Y2AlInO6 [Cm], -3% isotropic strain within the (100) plane by PET-MAD-S 1.6 (machine-learned potential) -> lowest optical phonon frequency at Γ (imaginary shown as negative) 89.07 cm-1
MgHfZnGa [Pmmm], +1.5% isotropic strain within the (010) plane by HSE06 hybrid DFT -> lowest optical phonon frequency at Γ (imaginary shown as negative) 120.0 cm-1
Au2ZnSiTe4 [I-4] by GGA-PBEsol -> lowest optical phonon frequency at Γ (imaginary shown as negative) 22.03 cm-1
YGa3Al2N6 [P-4m2] by PET-OMAD-S (machine-learned potential) -> lowest optical phonon frequency at Γ (imaginary shown as negative) 51.66 cm-1
Sn3PtS6Se2 [P3m1], -2.4% uniaxial strain along [11-20] by PET-OMat-S+D3(BJ) (machine-learned potential) -> lowest optical phonon frequency at Γ (imaginary shown as negative) 12.53 cm-1
In2PbCl6 [R3] by r2SCAN meta-GGA -> lowest optical phonon frequency at Γ (imaginary shown as negative) 32.65 cm-1, direction-averaged optical dielectric constant 3.669, zero-frequency electronic refractive index (directional average) 1.915, birefringence n_∥ − n_⊥ relative to the optic axis 0.013
wolframite-type NiWO4, +3% biaxial (100) strain at constant perpendicular cell length by HSE06 hybrid DFT (remark: not the ground state) -> lowest optical phonon frequency at Γ (imaginary shown as negative) 76.50 cm-1
Hg2SnGeAs4 [I-42m] by DFT-LDA -> lowest optical phonon frequency at Γ (imaginary shown as negative) 19.54 cm-1
ZnLi3 [Pm-3m] by PET-OMAD-S (machine-learned potential) -> lowest optical phonon frequency at Γ (imaginary shown as negative) 182.9 cm-1
LaRu2Zn2C [P4/mmm] by GGA-PBEsol -> lowest optical phonon frequency at Γ (imaginary shown as negative) 115.7 cm-1
Ta2Mo3IrAl2 [P4mm] by GGA-PBEsol -> lowest optical phonon frequency at Γ (imaginary shown as negative) 59.56 cm-1
ReB2-type RuB2, +1% axial strain in the [0001] direction by r2SCAN meta-GGA -> lowest optical phonon frequency at Γ (imaginary shown as negative) 176.4 cm-1
Sr2CuO2F2 [I4/mmm] by WC -> lowest optical phonon frequency at Γ (imaginary shown as negative) 130.4 cm-1
SrCaTi2N4 [P4mm] by PET-OMat-S (machine-learned potential) -> lowest optical phonon frequency at Γ (imaginary shown as negative) 105.9 cm-1
ordered Hf0.75Ti0.25O2 [C2/m] by r2SCAN meta-GGA -> lowest optical phonon frequency at Γ (imaginary shown as negative) 74.09 cm-1, direction-averaged optical dielectric constant 4.959, zero-frequency electronic refractive index (directional average) 2.227
Y2MnRe3Al4C2 [Fmmm] by MACE-MPA-0 (machine-learned potential) -> lowest optical phonon frequency at Γ (imaginary shown as negative) 43.78 cm-1
Sr2Ru4Ge2AsP [Amm2] by MACE-MPA-0 (machine-learned potential) -> lowest optical phonon frequency at Γ (imaginary shown as negative) 86.24 cm-1
Ga4NP2Sb [Pmm2] by HSE06 hybrid DFT -> lowest optical phonon frequency at Γ (imaginary shown as negative) 58.25 cm-1
SnCd3SSe3 [R3m] by GGA-PBEsol -> lowest optical phonon frequency at Γ (imaginary shown as negative) 49.95 cm-1
La2Zn3Al [Cm] by GGA-PBEsol -> lowest optical phonon frequency at Γ (imaginary shown as negative) 70.44 cm-1, λ_ep 0.495, electron MFP at 300 K 3.767 nm
HfMnRuRh [F-43m] by r2SCAN meta-GGA -> lowest optical phonon frequency at Γ (imaginary shown as negative) 156.3 cm-1
LaRu2 [Fd-3m], lattice parameters set to LaCo2 values by optPBE-vdW -> lowest optical phonon frequency at Γ (imaginary shown as negative) 18.63 cm-1
Ag5Al [P4/mmm], -0.75% axial strain in the [100] direction by r2SCAN meta-GGA -> lowest optical phonon frequency at Γ (imaginary shown as negative) 54.89 cm-1
Sr2Se3 [I4_1md] by GGA-PBEsol -> lowest optical phonon frequency at Γ (imaginary shown as negative) 18.18 cm-1